Cd2Sn2SbP3 in C2, (001) surface, ending in half a plane of Sb over Cd by r2SCAN+rVV10 => scalar surface stress ½ Tr f (positive if tensile) 2.1 N/m
tetragonal BeHgZn₂S₄ in I4̄2m by r2SCAN+D3(BJ) => direction-averaged hole mass mh (harmonic mean) 0.536 mₑ
tetragonal PrTeCl in P4/nmm, at 600 K by r2SCAN+rVV10 => lattice thermal conductivity along the a axis within a single 100 nm grain 2.1 W m-1 K-1, lattice thermal conductivity along the b axis within a single 100 nm grain 2.1 W m-1 K-1, lattice thermal conductivity κL of an individual 100 nm crystallite along the c axis 1.5 W m-1 K-1
BiGa2RuO8 in Cmmm by HSE06 => maximum absolute site-projected moment within Ru spheres 0.60 μ_B